First-principles data

Hf2 S6 Th1 in P-31m; r²SCAN+D4; volume of the unit cell (Z = 1) 227.6 Å³